Compound	Space group	System	Method	Remark	Result	expt.
AgInSeS	Cc	-	HSE06 + SOC	-	intrinsic Seebeck coefficient at 900 K -499 uV/K	-
rock-salt ZrN	Fm-3m	+1.5% shear strain between [001] and [110]	HSE06 hybrid DFT	-	computed band gap 0.0 eV	unstrained ZrN (NaCl type, Fm-3m): band gap = 0 eV (a metal, no gap)
orthorhombic GaAl4P5	Imm2	Al-on-Ga antisite defect, in the growth that favours it most	r2SCAN with HSE06 band edges	-	formation energy (charge 0, Fermi level at VBM) -0.03 eV	-
cubic PtGaSn	F-43m	-	r2SCAN meta-GGA	-	number of 5d electrons per platinum atom in filled states 9.0; platinum 5d band centre (filled states only, Fermi level at zero) -3.99 eV; number of 4s electrons per gallium atom in filled states 1.2; gallium 4s band centre (filled states only, Fermi level at zero) -6.44 eV; number of 4p electrons per gallium atom in filled states 2.0; gallium 4p band centre (filled states only, Fermi level at zero) -4.03 eV	-
tetragonal Ta4Tc	I4/m	-	r2SCAN meta-GGA	-	average energy of a set of vacancies 3.39 eV	-
rhombohedral FeCo4Al3	R-3m	-	r2SCAN meta-GGA	-	calculated density 6.82 g cm⁻³; signed distance to the hull of all other phases (positive above) 34 meV atom⁻¹; cohesive energy per atom 4.72 eV atom⁻¹; total density of states (TDOS) at E_F 0.39 per eV per atom	-
triclinic BaV8O21	P-1	O-site C, site 2i at 0.32 0.69 0.74	HSE06 hybrid DFT	-	(+3/+4) charge transition level above the VBM 1.64 eV; (+3/+4) charge transition level below the CBM 0.78 eV	-
orthorhombic Fe2SiSe	Cmcm	-	r2SCAN meta-GGA	-	average volume per atom 15 A^3/atom	-
ScMg4In5	P4/mmm	-	r2SCAN meta-GGA	-	number of 3d electrons per scandium atom in filled states 1.9; scandium 3d band centre (filled states only, Fermi level at zero) -1.61 eV; number of 5s electrons per indium atom in filled states 1.4; indium 5s band centre (filled states only, Fermi level at zero) -5.59 eV; number of 5p electrons per indium atom in filled states 2.7; indium 5p band centre (filled states only, Fermi level at zero) -2.97 eV	-
monoclinic TlPuGeS3	P21/m	-	r2SCAN+rVV10	-	electron band mass 1.10 m_e	-
PbHfF6	Cmme	-	HSE06 hybrid DFT	-	computed band gap 6.6 eV	-
rhombohedral MgTiN2	R-3m	on the lattice of MgZrN2	HSE06 hybrid DFT	-	computed minimum direct energy gap 2.315 eV	-
rhombohedral KCuCl2	R-3m	+2% biaxial strain in the (0001) plane	SevenNet-l3i5 (machine-learned potential)	-	average volume per atom 39 A^3/atom	-
cubic ScZrW4	F-43m	-2.25% biaxial strain in the (111) plane	r2SCAN+SOC	-	average volume per atom 18 A^3/atom	-
KRbMg2Ag2Te4	C222	-	PBEsol+D3(BJ)	-	electron band mass 0.16 m_e	-
Y3Cu2Ge4	C2/m	-	r2SCAN meta-GGA	-	bulk elastic modulus 94 GPa	-
trigonal FeRh3Ga2	P-3m1	-	r2SCAN meta-GGA	-	bulk elastic modulus 216 GPa	-
monoclinic Pd3InSn2	P21/m	-	r2SCAN meta-GGA	-	bare Drude plasma energy 5.71 eV; minimum unscreened plasma energy over polarizations 3.27 eV; energy of the lowest-lying plasmon 13.08 eV; plasmonic figure of merit −ε′/ε″ at 633 nm 0.33; solar absorptance α_s (opaque) 34 %; visible light transmittance of a 10 nm film 29 %	-
triclinic BaRh(SO4)2	P-1	-	r2SCAN meta-GGA	-	number of 2p electrons per oxygen atom in filled states 4.9; mean energy of the filled oxygen 2p states measured from the valence band edge -4.85 eV	-
rhombohedral RbNaLiP	R3m	-	r2SCAN+rVV10	-	convex hull distance ΔE_hull 58 meV atom⁻¹; cohesive energy per atom 2.26 eV atom⁻¹; calculated density 2.16 g cm⁻³	-
cubic BeHg3S4	P-43m	at 1 GPa	r2SCAN meta-GGA	-	average volume per atom 22 A^3/atom	-
rhombohedral CaMnCl6	R-3	-	DFT-LDA	-	polycrystalline shear modulus in the Voigt-Reuss-Hill approximation 16.81 GPa; Young's modulus (Voigt–Reuss–Hill average) 44.53 GPa; C11 66.15 GPa; C12 27.34 GPa; C13 31.64 GPa; C33 67.08 GPa	-
BiScO3	R-3	-	r2SCAN meta-GGA	-	convex hull distance ΔE_hull 93 meV atom⁻¹; cohesive energy per atom 5.44 eV atom⁻¹; calculated density 7.28 g cm⁻³; SOC-corrected formation energy -2.381 eV atom⁻¹	-
trigonal La3Cu2CoO9	P-3m1	-	r2SCAN+U	has imaginary modes; may be too low, without LO-TO splitting	largest phonon frequency in the Brillouin zone 643 1/cm	-
C13H11BrN2O	P-1	-	r2SCAN+rVV10	-	stiffness matrix element C45 -0.3 GPa; stiffness matrix element C46 0.1 GPa; stiffness matrix element C56 -0.1 GPa	-
monoclinic NiCo2Te4	C2/m	-	r2SCAN meta-GGA	-	density of states at the Fermi energy 0.36 per eV per atom	-
orthorhombic Sr3P4	Fdd2	at 600 K	r2SCAN+rVV10	-	lattice thermal conductivity κ_L in the a direction 1.4 W m-1 K-1; κ_L along b 1.2 W m-1 K-1; lattice thermal conductivity along [001] 1.5 W m-1 K-1	-
α-quartz silicon dioxide	-	defect pair of Si-site C and an O interstitial	r2SCAN meta-GGA	C_Si–O_i(-2) is lower with its parts further apart	(−2/0) charge transition level above the VBM 3.88 eV	-
RbBi	P21/c	-	r2SCAN+rVV10	-	average Bader charge of Rb 0.72 e; average Bader charge of Bi -0.72 e	-
Ba2OI2	Ibam	at 600 K	r2SCAN+rVV10	-	median group velocity of heat-carrying phonons along the direction of lowest thermal conductivity 1.1 km/s; τ_median of heat carriers along the axis of smallest κ 3.4 ps	-
monoclinic BaBr2·2H2O	C2/c	-	r2SCAN meta-GGA	-	mean Ba Bader volume 26.0 Å^3; mean O Bader volume 16.7 Å^3; mean H Bader volume 2.3 Å^3; mean Br Bader volume 38.0 Å^3	-
rhombohedral calcium fluorotitanate (CaTiF6)	R-3	temperature: 300	Boltzmann equation in PET-OMat, on a structure that the potential relaxed and DFT didn't	-	MLIP-predicted mean relative line width of the phonon modes at 300 K from the Peierls-Boltzmann equation 11.32 %	-